Calculated properties

r²SCAN run on cubic AlAsTe [P213, cubic] finished: volume = 23.0 Å³/atom
r²SCAN run on hexagonal B2Hf2N [P-6m2, hexagonal] finished: volume = 10.6 Å³/atom
r²SCAN run on tetragonal Al2CrCuRh4 [P4/mmm, tetragonal] finished: volume = 13.2 Å³/atom
r2SCAN+U run on triclinic CrMgO3 [P-1, triclinic] finished: volume = 9.8 Å³/atom